When AcCrGeO6 in P-31c is calculated with r2SCAN+U, the magnitude of ms(Cr) with SOC is 1.03 μ_B and the total spin magnetic moment with spin-orbit coupling is 1.00 μB per formula unit. We ran r2SCAN+U+rVV10 on V2I3Br in C2/m and found that its Pugh ratio (K/G) is 1.61, its longitudinal wave velocity is 2.62 km s⁻¹, its shear sound velocity is 1.53 km s⁻¹, its Debye sound velocity vD is 1.70 km s⁻¹, its Debye temperature is 160 K and its minimum lattice contribution to the thermal conductivity is 0.32 W/(m·K).